{"compound": "RuRhP", "space_group": "F-43m", "method": "r2SCAN", "unit cell volume [Å³]": 167.2, "number of formula units Z": 4}
{"compound": "trigonal InTa2N2", "space_group": "P-3m1", "method": "r2SCAN", "unit cell volume (Z = 2) [Å³]": 134.6}